Computed values

Au4Mg2Sr (#139), (101) face / DFT (r2SCAN) / surface energy 0.90 J/m2
YZnPO (R-3m) / DFT (r2SCAN) / density 5.09 g/cm³ / energy above competing phases -38 meV/atom / cohesive energy 5.04 eV/atom